First-principles data

compound, symmetry, method, result
Cd1 S2 Sn1, "Pmmm, No. 47", r2SCAN+rVV10, cell volume V (4 atoms) 87.62 Å³; volume per atom 21.90 Å³
Cr1 Ru1 Ta2, "P4/mmm, No. 123", DFT-HSE06, cell volume V 60.15 Å³; number of atoms in the cell 4
4H-Ge, "P6₃/mmc, No. 194", optB88-vdW, cell volume V 193.8 Å³; number of atoms in the cell 8; volume per atom 24.22 Å³
As3 Ga4 In3 P4, "R3m, No. 160", DFT-PBEsol, cell volume V (hexagonal axes) 984.4 Å³; number of formula units Z 3
Cd2 Mg1 Sr1 Zn2, "P3̄m1, No. 164", r2SCAN+rVV10, cell volume V 137.3 Å³; number of formula units Z 1; volume per atom 22.89 Å³
Cd2 Hg4 S5 Se1, "Cm, No. 8", Stillinger-Weber (force field), cell volume V 611.8 Å³; number of formula units Z 2
S3 Sc5 Si2, "Cmmm, No. 65", DFT-r2SCAN, cell volume V 357.8 Å³; number of formula units Z 2; volume per atom 17.89 Å³
Al1 Rh1 Sr1, "Imma, No. 74", DFT-r2SCAN, cell volume V 243.8 Å³; number of formula units Z 4
Cu1 Ga1 Mg1 Te3, "Cm, No. 8", DFT-HSE06, cell volume V (12 atoms) 356.2 Å³
Co1 N2 W1, "P6₃/mmc, No. 194", DFT-r2SCAN, cell volume V 77.20 Å³; number of atoms in the cell 8; volume per atom 9.650 Å³
Au3 La1 Sb2, "P4/nmm, No. 129", DFT-r2SCAN, cell volume V 282.2 Å³; number of atoms in the cell 12
Bi3 S2 Sc6 Te1, "C2/m, No. 12", PET-MAD-S 1.6 (machine-learned potential), cell volume V (Z = 2) 557.2 Å³
Hg4 Mg2 Se3 Te3, "P1, No. 1", DFT-r2SCAN, cell volume V 379.2 Å³; number of atoms in the cell 12; volume per atom 31.60 Å³
WAs, Cmcm, DFT-HSE06, cell volume V 375.2 Å³; number of atoms in the cell 24; volume per atom 15.63 Å³
Al1 Mg1 Si3 Sr1, "P3m1, No. 156", vdW-DF2, cell volume V (Z = 1) 130.5 Å³
In1 La2 Rh2, "P4/mbm, No. 127", DFT-r2SCAN, cell volume V 233.9 Å³; number of atoms in the cell 10; volume per atom 23.39 Å³